First-principles data

We ran r2SCAN on Ru₂AuAl₃ [No. 65] and found that its single-crystal elastic constant C11 is 353 GPa, its single-crystal elastic constant C12 is 122 GPa, its single-crystal elastic constant C13 is 134 GPa, its single-crystal elastic constant C22 is 325 GPa, its single-crystal elastic constant C23 is 135 GPa and its single-crystal elastic constant C33 is 335 GPa.

We ran r2SCAN on Ca₅Pd₆Sn₆ [No. 229] and found that its single-crystal elastic constant C11 is 131 GPa, its single-crystal elastic constant C12 is 36.2 GPa and its single-crystal elastic constant C44 is 28.2 GPa.

When Y₆GeAs₂Se₃ [No. 12] is calculated with r2SCAN, the single-crystal elastic constant C44 is 77.7 GPa, the single-crystal elastic constant C55 is 45.2 GPa, the single-crystal elastic constant C66 is 41.9 GPa, the single-crystal elastic constant C15 is 17.3 GPa, the single-crystal elastic constant C25 is -8.3 GPa and the single-crystal elastic constant C35 is -5.6 GPa.

We ran r2SCAN on HfTi₄Mn [No. 12] and found that its single-crystal elastic constant C46 is -9.1 GPa.

We ran r2SCAN on Ba₄Ge₂O [No. 11] (remark: elastically unstable) and found that its single-crystal elastic constant C44 is 4.5 GPa, its single-crystal elastic constant C55 is 14.2 GPa, its single-crystal elastic constant C66 is -0.6 GPa, its single-crystal elastic constant C15 is -2.9 GPa, its single-crystal elastic constant C25 is 0.2 GPa and its single-crystal elastic constant C35 is 2.8 GPa.

When Ba₃CrSn₂O₉ [No. 12] is calculated with r2SCAN+U, the single-crystal elastic constant C11 is 302 GPa, the single-crystal elastic constant C12 is 92.8 GPa, the single-crystal elastic constant C13 is 85.8 GPa, the single-crystal elastic constant C22 is 311 GPa, the single-crystal elastic constant C23 is 88.8 GPa and the single-crystal elastic constant C33 is 312 GPa.

When ScNiZn₄ [No. 51] is calculated with r2SCAN, the single-crystal elastic constant C11 is 110 GPa, the single-crystal elastic constant C12 is 95.0 GPa, the single-crystal elastic constant C13 is 88.7 GPa, the single-crystal elastic constant C22 is 154 GPa, the single-crystal elastic constant C23 is 63.2 GPa and the single-crystal elastic constant C33 is 166 GPa.

We ran r2SCAN on La₃Cu₂Ag₄ [No. 12] and found that its single-crystal elastic constant C11 is 84.8 GPa, its single-crystal elastic constant C12 is 65.0 GPa, its single-crystal elastic constant C13 is 46.9 GPa, its single-crystal elastic constant C22 is 103 GPa, its single-crystal elastic constant C23 is 62.7 GPa and its single-crystal elastic constant C33 is 83.9 GPa.

We ran r2SCAN+rVV10 on C6H10N8O8Zn3 [P21/c] and found that its single-crystal elastic constant C11 is 58.8 GPa, its single-crystal elastic constant C12 is 27.7 GPa, its single-crystal elastic constant C13 is 17.1 GPa, its single-crystal elastic constant C22 is 98.6 GPa, its single-crystal elastic constant C23 is 9.6 GPa and its single-crystal elastic constant C33 is 39.3 GPa.

We ran r2SCAN on Ba4Ge5Si2 [P2/m] and found that its single-crystal elastic constant C11 is 72.1 GPa, its single-crystal elastic constant C12 is 27.3 GPa, its single-crystal elastic constant C13 is 22.2 GPa, its single-crystal elastic constant C22 is 96.7 GPa, its single-crystal elastic constant C23 is 28.6 GPa and its single-crystal elastic constant C33 is 75.9 GPa.

We ran r2SCAN on TiTa₂Sb [No. 40] and found that its single-crystal elastic constant C44 is 91.9 GPa, its single-crystal elastic constant C55 is 25.8 GPa and its single-crystal elastic constant C66 is 34.1 GPa.

When PbTe₂ [No. 205] is calculated with r2SCAN+rVV10, the single-crystal elastic constant C11 is 48.9 GPa, the single-crystal elastic constant C12 is 28.0 GPa and the single-crystal elastic constant C44 is 4.6 GPa.

When Ti₃Ni₃GeSi₂ [No. 189] is calculated with r2SCAN, the single-crystal elastic constant C11 is 277 GPa, the single-crystal elastic constant C12 is 125 GPa, the single-crystal elastic constant C13 is 130 GPa, the single-crystal elastic constant C33 is 288 GPa and the single-crystal elastic constant C44 is 129 GPa.

When Sr2CaSnS4 [P2/m] is calculated with r2SCAN+rVV10, the single-crystal elastic constant C44 is 46.0 GPa, the single-crystal elastic constant C55 is 46.2 GPa, the single-crystal elastic constant C66 is 34.7 GPa, the single-crystal elastic constant C15 is -15.2 GPa, the single-crystal elastic constant C25 is 14.4 GPa and the single-crystal elastic constant C35 is 0.7 GPa.

When HfNi₂Ir [No. 123] is calculated with r2SCAN, the single-crystal elastic constant C11 is 345 GPa, the single-crystal elastic constant C12 is 200 GPa, the single-crystal elastic constant C13 is 165 GPa, the single-crystal elastic constant C33 is 282 GPa, the single-crystal elastic constant C44 is 141 GPa and the single-crystal elastic constant C66 is 141 GPa.

We ran r2SCAN on MgAl2S4 [Pnma] and found that its single-crystal elastic constant C11 is 110 GPa, its single-crystal elastic constant C12 is 44.3 GPa, its single-crystal elastic constant C13 is 37.6 GPa, its single-crystal elastic constant C22 is 124 GPa, its single-crystal elastic constant C23 is 38.3 GPa and its single-crystal elastic constant C33 is 178 GPa.

When CuGaCOCl₄ [No. 2] is calculated with r2SCAN+rVV10, the single-crystal elastic constant C24 is 0.6 GPa, the single-crystal elastic constant C25 is -0.5 GPa, the single-crystal elastic constant C26 is 2.0 GPa, the single-crystal elastic constant C34 is -0.3 GPa, the single-crystal elastic constant C35 is 0.6 GPa and the single-crystal elastic constant C36 is 0.7 GPa.

When Hf₄PtCu [No. 65] is calculated with r2SCAN, the single-crystal elastic constant C44 is 74.0 GPa, the single-crystal elastic constant C55 is 74.3 GPa and the single-crystal elastic constant C66 is 74.5 GPa.

We ran r2SCAN on TaNiAs [No. 62] and found that its single-crystal elastic constant C44 is 92.4 GPa, its single-crystal elastic constant C55 is 72.4 GPa and its single-crystal elastic constant C66 is 75.1 GPa.

We ran r2SCAN on MgIrO₄ [No. 14] and found that its single-crystal elastic constant C44 is 137 GPa, its single-crystal elastic constant C55 is 88.5 GPa, its single-crystal elastic constant C66 is 131 GPa, its single-crystal elastic constant C15 is 24.9 GPa, its single-crystal elastic constant C25 is -41.8 GPa and its single-crystal elastic constant C35 is 1.0 GPa.

When C15 LaPt₂ [No. 227] is calculated with r2SCAN, the single-crystal elastic constant C11 is 223 GPa, the single-crystal elastic constant C12 is 123 GPa and the single-crystal elastic constant C44 is 75.2 GPa.

We ran r2SCAN on Sr₂Rh₃Ir₂B₄ [No. 69] and found that its single-crystal elastic constant C44 is 83.9 GPa, its single-crystal elastic constant C55 is 86.7 GPa and its single-crystal elastic constant C66 is 81.0 GPa.

We ran r2SCAN on Au2P7 [C2/m] and found that its single-crystal elastic constant C11 is 137 GPa, its single-crystal elastic constant C12 is 39.5 GPa, its single-crystal elastic constant C13 is 50.9 GPa, its single-crystal elastic constant C22 is 119 GPa, its single-crystal elastic constant C23 is 24.6 GPa and its single-crystal elastic constant C33 is 161 GPa.

We ran r2SCAN on SrMgPd₄Sb₂ [No. 166] and found that its single-crystal elastic constant C11 is 146 GPa, its single-crystal elastic constant C12 is 88.9 GPa, its single-crystal elastic constant C13 is 51.5 GPa, its single-crystal elastic constant C33 is 80.7 GPa, its single-crystal elastic constant C44 is 23.2 GPa and its single-crystal elastic constant C14 is -6.0 GPa.

We ran r2SCAN on SrIrO3 [Cmcm] and found that its single-crystal elastic constant C11 is 399 GPa, its single-crystal elastic constant C12 is 90.8 GPa, its single-crystal elastic constant C13 is 77.5 GPa, its single-crystal elastic constant C22 is 226 GPa, its single-crystal elastic constant C23 is 136 GPa and its single-crystal elastic constant C33 is 348 GPa.

We ran r2SCAN on K₂Pd₃S₄ [No. 70] and found that its single-crystal elastic constant C44 is 8.8 GPa, its single-crystal elastic constant C55 is 9.9 GPa and its single-crystal elastic constant C66 is 10.0 GPa.

When Er₄Pt₉Al₂₄ [No. 2] is calculated with r2SCAN, the single-crystal elastic constant C24 is -1.0 GPa, the single-crystal elastic constant C25 is 0.0 GPa, the single-crystal elastic constant C26 is -1.3 GPa, the single-crystal elastic constant C34 is -0.4 GPa, the single-crystal elastic constant C35 is 0.5 GPa and the single-crystal elastic constant C36 is -1.4 GPa.

We ran r2SCAN on CoFeTi₄S₈ [No. 2] and found that its single-crystal elastic constant C44 is 53.7 GPa, its single-crystal elastic constant C55 is 58.9 GPa, its single-crystal elastic constant C66 is 56.9 GPa, its single-crystal elastic constant C14 is -2.5 GPa, its single-crystal elastic constant C15 is -2.2 GPa and its single-crystal elastic constant C16 is 7.6 GPa.

We ran r2SCAN on LiSrN [P42/mmc] and found that its single-crystal elastic constant C11 is 117 GPa, its single-crystal elastic constant C12 is 23.5 GPa, its single-crystal elastic constant C13 is 32.5 GPa, its single-crystal elastic constant C33 is 114 GPa, its single-crystal elastic constant C44 is 25.1 GPa and its single-crystal elastic constant C66 is 18.9 GPa.

When Mn₄GaAl₃ [No. 47] is calculated with r2SCAN, the single-crystal elastic constant C44 is 93.5 GPa, the single-crystal elastic constant C55 is 113 GPa and the single-crystal elastic constant C66 is 113 GPa.

When Zr4In2CP [P-3m1] is calculated with r2SCAN, the single-crystal elastic constant C11 is 206 GPa, the single-crystal elastic constant C12 is 67.9 GPa, the single-crystal elastic constant C13 is 71.7 GPa, the single-crystal elastic constant C33 is 195 GPa, the single-crystal elastic constant C44 is 77.0 GPa and the single-crystal elastic constant C14 is 6.6 GPa.

We ran r2SCAN+rVV10 on bismuth disulfide [No. 4] and found that its single-crystal elastic constant C44 is 23.9 GPa, its single-crystal elastic constant C55 is 27.9 GPa, its single-crystal elastic constant C66 is 10.4 GPa, its single-crystal elastic constant C15 is 0.0 GPa, its single-crystal elastic constant C25 is 0.0 GPa and its single-crystal elastic constant C35 is 0.1 GPa.